DFT results

NbHfCdC in #10 | HSE06 | bulk modulus B$_{0}$: 136 GPa